We ran DFT-r2SCAN on zircon VScO$_{4}$ and found that its depth of the self-trapped electron's level is 1.03 eV, its electron self-trapping energy is 0.17 eV and its depth of the level of an electron self-trapped on V is 1.03 eV.